DFT results

crystal, symmetry, system, method, remark, result
LaNi3Pd2, No. 191, -, DFT (r2SCAN), -, "abs. cross section per particle volume (small sphere in water, 400–700 nm) 16 μm²/μm³; abs. cross section per particle volume (small sphere in water, 700–1350 nm) 4.4 μm²/μm³"
rhombohedral perovskite GaLaO3, -, vacant lanthanum site, r²SCAN with HSE06 band edges, further charges may be stable, number of singly occupied orbitals in the +3 charge state 0.00; number of singly occupied orbitals in the +1 charge state 0.00; number of singly occupied orbitals in the -2 charge state 1; number of singly occupied orbitals in the -3 charge state 0.00